DFT results

| Crystal | Symmetry | Case | Theory | Result |
|---|---|---|---|---|
| Zr4SiTe5 | C2/m | - | r²SCAN+rVV10 | reflectance (450 nm) 33 %; reflectance (550 nm) 41 %; reflectance (633 nm) 44 %; reflectance (650 nm) 45 % |
| C13H8F2N4S | C2/c | - | r²SCAN+rVV10 | electrons per atom (filled shells, C 2p) 2.6; band centre from the valence band top (filled shells, C 2p) -5.72 eV; electrons per atom (filled shells, H 1s) 0.7; band centre from the valence band top (filled shells, H 1s) -6.62 eV; electrons per atom (filled shells, N 2p) 2.7; band centre from the valence band top (filled shells, N 2p) -5.83 eV |
| CaAuInGa | C2/m | - | PBEsol | bulk modulus 70 GPa |
| CePt3B | P4mm | (001) surface plane | r2SCAN | surface energy 1.38 J/m² |
| WTe2 | P-6m2 | at 600 K | r²SCAN+rVV10 | frequency below which heat is carried in 100 nm grains (50%) 53 cm-1; frequency below which heat is carried in 100 nm grains (90%) 90 cm-1 |
| Fe2SnCl8 | C2/m | - | HSE06 | sizes of the largest moments within atomic spheres (Fe) 3.89 μB; sizes of the largest moments within atomic spheres (Cl) 0.18 μB |
| K3MnO4 | P213 | - | r²SCAN+U | effective density of valence states at 300 K 4.6e+20 per cm³; distance to the next valence band of its spin 0.00 eV; distance to the valence top of the other spin 1.24 eV |
| LiMoO2 | P-1 | temperature: 900, bands: hse06, carriers: holes, doping: 19 | strained cells' stresses (r²SCAN) | longitudinal modulus, as AMSET was given it 299 GPa |
| ordered Cd0.5Zn0.5S | - | slab model of the (110) surface, about 10 Å thick ({21-30} on the underlying hexagonal axes), with Te for the outermost S | AM05 | electron affinity 3.77 eV |
| Na2UO4 | I4/mmm | - | r2SCAN | lowest optical phonon at the zone centre (negative if imaginary) -47.66 cm⁻¹; mean electronic relative permittivity 3.568; long-wavelength refractive index (mean over directions) 1.889; birefringence (extraordinary less ordinary index) -0.263 |
| InGa5P5Sb | P3m1 | +2.4% biaxial strain in the (0001) plane, other dimensions held | r2SCAN | calculated band gap 0.00 eV |
| Rb2LiNbS4 | Fddd | - | r²SCAN+rVV10 shifted to the HSE06 gap | refractive index at long wavelengths 2.08; electronic permittivity 4.34; refractive index at 589 nm 2.21; birefringence at long wavelengths 0.087; birefringence at 589 nm 0.112; Abbe number 11 |
| FeSb4O12 | P1 | - | r²SCAN+U shifted to the HSE06 gap | calculated onset above band gap 0.08 eV; onset of direct absorption at 10 per μm 2.61 eV; direct absorption at 589 nm 0.00 per μm; efficiency of an ideal solar cell 0.5 μm thick by direct absorption 17.2 % |
| Ba3Sc4O9 | R-3 | - | r2SCAN | shear modulus 67.2 GPa; Young's modulus 172 GPa; Poisson ratio 0.28; density 5.30 g/cm³; hydrostatic bulk modulus 132 GPa; universal anisotropy index 0.76 |
| CsLiGeSe3 | C2/m | - | r²SCAN+rVV10 | energy above hull 122 meV/atom; cohesive energy 3.30 eV/atom; density 3.64 g/cm³ |
| YAu3O3 | C2 | - | r2SCAN | formation energy -1.43 eV per atom |